Computed values

1. triclinic LiBeBO3 in P-1, CB electrons: HSE06+SOC 900 K Seebeck coefficient when doped to 1e+18 carriers per cubic centimeter -602 μV/K, 900 K Seebeck coefficient when doped to 1e+19 carriers per cubic centimeter -405 μV/K, 900 K Seebeck coefficient when doped to 1e+20 carriers per cubic centimeter -220 μV/K, 900 K Seebeck coefficient when doped to 1e+21 carriers per cubic centimeter -103 μV/K
2. Mg2TiSnO6 in R3, holes: r2SCAN+SOC 900 K Seebeck coefficient when doped to 1e+18 carriers per cubic centimeter 910 μV/K, 900 K Seebeck coefficient when doped to 1e+19 carriers per cubic centimeter 712 μV/K, 900 K Seebeck coefficient when doped to 1e+20 carriers per cubic centimeter 513 μV/K, 900 K Seebeck coefficient when doped to 1e+21 carriers per cubic centimeter 315 μV/K
3. tetragonal La2O2Te (lanthanum oxytelluride) in I4/mmm, CB electrons: HSE06+SOC 900 K Seebeck coefficient when doped to 1e+18 carriers per cubic centimeter -814 μV/K, 900 K Seebeck coefficient when doped to 1e+19 carriers per cubic centimeter -615 μV/K, 900 K Seebeck coefficient when doped to 1e+20 carriers per cubic centimeter -416 μV/K, 900 K Seebeck coefficient when doped to 1e+21 carriers per cubic centimeter -215 μV/K
4. orthorhombic LaMg2TaN4 in Pmn21, free holes: HSE06+SOC 900 K Seebeck coefficient when doped to 1e+18 carriers per cubic centimeter 780 μV/K, 900 K Seebeck coefficient when doped to 1e+19 carriers per cubic centimeter 582 μV/K, 900 K Seebeck coefficient when doped to 1e+20 carriers per cubic centimeter 384 μV/K, 900 K Seebeck coefficient when doped to 1e+21 carriers per cubic centimeter 195 μV/K
5. monoclinic GeSi2S6 in C2/c, free holes: r2SCAN+SOC 900 K Seebeck coefficient when doped to 1e+18 carriers per cubic centimeter 696 μV/K, 900 K Seebeck coefficient when doped to 1e+19 carriers per cubic centimeter 498 μV/K, 900 K Seebeck coefficient when doped to 1e+20 carriers per cubic centimeter 303 μV/K, 900 K Seebeck coefficient when doped to 1e+21 carriers per cubic centimeter 122 μV/K
6. Sr4RhTaO8 in Cmmm, electrons: r2SCAN+SOC 900 K Seebeck coefficient when doped to 1e+18 carriers per cubic centimeter -616 μV/K, 900 K Seebeck coefficient when doped to 1e+19 carriers per cubic centimeter -418 μV/K, 900 K Seebeck coefficient when doped to 1e+20 carriers per cubic centimeter -223 μV/K, 900 K Seebeck coefficient when doped to 1e+21 carriers per cubic centimeter -91 μV/K
7. monoclinic Zn2MoO4(SeO3) in P21, free holes: r2SCAN+SOC (remark: The holes are so heavy that they may hop rather than move in bands, which the calculation assumes) 900 K Seebeck coefficient when doped to 1e+18 carriers per cubic centimeter 824 μV/K, 900 K Seebeck coefficient when doped to 1e+19 carriers per cubic centimeter 626 μV/K, 900 K Seebeck coefficient when doped to 1e+20 carriers per cubic centimeter 427 μV/K, 900 K Seebeck coefficient when doped to 1e+21 carriers per cubic centimeter 229 μV/K
8. hexagonal Rb2Si4O9 in P63/m, CB electrons: HSE06+SOC 900 K Seebeck coefficient when doped to 1e+18 carriers per cubic centimeter -529 μV/K, 900 K Seebeck coefficient when doped to 1e+19 carriers per cubic centimeter -333 μV/K, 900 K Seebeck coefficient when doped to 1e+20 carriers per cubic centimeter -152 μV/K
9. monoclinic Cd2OS in Cm, CB electrons: r2SCAN+SOC (remark: The undoped crystal's own electrons and holes change the coefficient by 10 μV/K or more up to 10¹⁸ per cm³ at 900 K, and the second set's often at heavier doping and lower temperature too. Those values hang on the gap, and on giving electrons and holes the same relaxation time. r2SCAN usually makes a gap too narrow. HSE06 gives these bands a gap of 1.19 eV) 900 K Seebeck coefficient when doped to 1e+18 carriers per cubic centimeter -253 μV/K, 900 K Seebeck coefficient when doped to 1e+19 carriers per cubic centimeter -189 μV/K, 900 K Seebeck coefficient when doped to 1e+20 carriers per cubic centimeter -72 μV/K
10. hexagonal BaAgP in P63/mmc, free holes: HSE06+SOC 900 K Seebeck coefficient when doped to 1e+18 carriers per cubic centimeter 367 μV/K, 900 K Seebeck coefficient when doped to 1e+19 carriers per cubic centimeter 335 μV/K, 900 K Seebeck coefficient when doped to 1e+20 carriers per cubic centimeter 158 μV/K
11. CaZn(AsO4)(OH) in P212121, holes: r2SCAN+SOC 900 K Seebeck coefficient when doped to 1e+18 carriers per cubic centimeter 779 μV/K, 900 K Seebeck coefficient when doped to 1e+19 carriers per cubic centimeter 581 μV/K, 900 K Seebeck coefficient when doped to 1e+20 carriers per cubic centimeter 382 μV/K, 900 K Seebeck coefficient when doped to 1e+21 carriers per cubic centimeter 180 μV/K
12. monoclinic In2GeSe4 in C2/m, CB electrons: r2SCAN+SOC (remark: The undoped crystal's own electrons and holes change the coefficient by 10 μV/K or more up to 10¹⁹ per cm³ at 600 K and up to 10²⁰ at 900 K, and the second set's often at heavier doping and lower temperature too. Those values hang on the gap, and on giving electrons and holes the same relaxation time. r2SCAN usually makes a gap too narrow. HSE06 gives these bands a gap of 0.56 eV) 900 K Seebeck coefficient when doped to 1e+18 carriers per cubic centimeter -41 μV/K, 900 K Seebeck coefficient when doped to 1e+19 carriers per cubic centimeter -104 μV/K, 900 K Seebeck coefficient when doped to 1e+20 carriers per cubic centimeter -210 μV/K, 900 K Seebeck coefficient when doped to 1e+21 carriers per cubic centimeter -82 μV/K
13. Ba3SrGe2 in Ibam, electrons: HSE06+SOC 900 K Seebeck coefficient when doped to 1e+18 carriers per cubic centimeter -63 μV/K, 900 K Seebeck coefficient when doped to 1e+19 carriers per cubic centimeter -159 μV/K, 900 K Seebeck coefficient when doped to 1e+20 carriers per cubic centimeter -155 μV/K, 900 K Seebeck coefficient when doped to 1e+21 carriers per cubic centimeter -100 μV/K
14. rhombohedral BaTiF6 (barium hexafluorotitanate) in R-3m, free holes: HSE06+SOC 900 K Seebeck coefficient when doped to 1e+18 carriers per cubic centimeter 798 μV/K, 900 K Seebeck coefficient when doped to 1e+19 carriers per cubic centimeter 600 μV/K, 900 K Seebeck coefficient when doped to 1e+20 carriers per cubic centimeter 402 μV/K, 900 K Seebeck coefficient when doped to 1e+21 carriers per cubic centimeter 208 μV/K
15. Cu2GaAlTe4 in I-42m, holes: HSE06+SOC 900 K Seebeck coefficient when doped to 1e+18 carriers per cubic centimeter 532 μV/K, 900 K Seebeck coefficient when doped to 1e+19 carriers per cubic centimeter 404 μV/K, 900 K Seebeck coefficient when doped to 1e+20 carriers per cubic centimeter 220 μV/K, 900 K Seebeck coefficient when doped to 1e+21 carriers per cubic centimeter 93 μV/K
16. orthorhombic HgCd2Te2Se in Cmc21, free holes: r2SCAN+SOC (remark: The undoped crystal's own electrons and holes change the coefficient by 10 μV/K or more up to 10¹⁸ per cm³ at 600 K and up to 10¹⁹ at 900 K, and the second set's often at heavier doping and lower temperature too. Those values, of which some even have their sign reversed, hang on the gap, and on giving electrons and holes the same relaxation time. r2SCAN usually makes a gap too narrow. HSE06 gives these bands a gap of 0.78 eV) 900 K Seebeck coefficient when doped to 1e+18 carriers per cubic centimeter -132 μV/K, 900 K Seebeck coefficient when doped to 1e+19 carriers per cubic centimeter 356 μV/K, 900 K Seebeck coefficient when doped to 1e+20 carriers per cubic centimeter 243 μV/K, 900 K Seebeck coefficient when doped to 1e+21 carriers per cubic centimeter 87 μV/K
17. tetragonal Sr(NH2)2 (strontium amide) in I41/amd, CB electrons: HSE06+SOC 900 K Seebeck coefficient when doped to 1e+18 carriers per cubic centimeter -541 μV/K, 900 K Seebeck coefficient when doped to 1e+19 carriers per cubic centimeter -344 μV/K, 900 K Seebeck coefficient when doped to 1e+20 carriers per cubic centimeter -162 μV/K
18. monoclinic Rb2CO3 (rubidium carbonate) in P21/c, CB electrons: r2SCAN+SOC 900 K Seebeck coefficient when doped to 1e+18 carriers per cubic centimeter -565 μV/K, 900 K Seebeck coefficient when doped to 1e+19 carriers per cubic centimeter -368 μV/K, 900 K Seebeck coefficient when doped to 1e+20 carriers per cubic centimeter -182 μV/K
19. cubic CaIn2O4 (calcium indate) in Fd-3m, free holes: HSE06+SOC 900 K Seebeck coefficient when doped to 1e+18 carriers per cubic centimeter 888 μV/K, 900 K Seebeck coefficient when doped to 1e+19 carriers per cubic centimeter 690 μV/K, 900 K Seebeck coefficient when doped to 1e+20 carriers per cubic centimeter 491 μV/K, 900 K Seebeck coefficient when doped to 1e+21 carriers per cubic centimeter 292 μV/K
20. tetragonal Zr2TiPd4Sb4 in I-42m, free holes: r2SCAN+SOC (remark: The undoped crystal's own electrons and holes change the coefficient by 10 μV/K or more up to 10¹⁸ per cm³ at 600 K and up to 10¹⁹ at 900 K, and the second set's often at heavier doping and lower temperature too. Those values hang on the gap, and on giving electrons and holes the same relaxation time. HSE06 gives these bands a gap of 0.79 eV) 900 K Seebeck coefficient when doped to 1e+18 carriers per cubic centimeter 88 μV/K, 900 K Seebeck coefficient when doped to 1e+19 carriers per cubic centimeter 335 μV/K, 900 K Seebeck coefficient when doped to 1e+20 carriers per cubic centimeter 309 μV/K, 900 K Seebeck coefficient when doped to 1e+21 carriers per cubic centimeter 147 μV/K
21. ilmenite-type zinc metagermanate, CB electrons: HSE06+SOC 900 K Seebeck coefficient when doped to 1e+18 carriers per cubic centimeter -468 μV/K, 900 K Seebeck coefficient when doped to 1e+19 carriers per cubic centimeter -274 μV/K, 900 K Seebeck coefficient when doped to 1e+20 carriers per cubic centimeter -107 μV/K
22. tetragonal BaMo4O8(PO4)2 in I-42m, CB electrons: HSE06+SOC (remark: The electrons are so heavy that they may hop rather than move in bands, which the calculation assumes) 900 K Seebeck coefficient when doped to 1e+18 carriers per cubic centimeter -840 μV/K, 900 K Seebeck coefficient when doped to 1e+19 carriers per cubic centimeter -642 μV/K, 900 K Seebeck coefficient when doped to 1e+20 carriers per cubic centimeter -444 μV/K, 900 K Seebeck coefficient when doped to 1e+21 carriers per cubic centimeter -243 μV/K
23. distorted-rutile niobium dioxide in I41/a, CB electrons: r2SCAN+SOC (remark: The undoped crystal's own electrons and holes change the coefficient by 10 μV/K or more up to 10¹⁹ per cm³ at 600 K and up to 10²⁰ at 900 K, and the second set's often at heavier doping and lower temperature too. Those values hang on the gap, and on giving electrons and holes the same relaxation time. r2SCAN usually makes a gap too narrow. HSE06 gives these bands a gap of 1.49 eV) 900 K Seebeck coefficient when doped to 1e+18 carriers per cubic centimeter -219 μV/K, 900 K Seebeck coefficient when doped to 1e+19 carriers per cubic centimeter -278 μV/K, 900 K Seebeck coefficient when doped to 1e+20 carriers per cubic centimeter -394 μV/K, 900 K Seebeck coefficient when doped to 1e+21 carriers per cubic centimeter -228 μV/K
24. KNaTeO3·3H2O in P31c, holes: r2SCAN+SOC 900 K Seebeck coefficient when doped to 1e+18 carriers per cubic centimeter 796 μV/K, 900 K Seebeck coefficient when doped to 1e+19 carriers per cubic centimeter 598 μV/K, 900 K Seebeck coefficient when doped to 1e+20 carriers per cubic centimeter 399 μV/K, 900 K Seebeck coefficient when doped to 1e+21 carriers per cubic centimeter 194 μV/K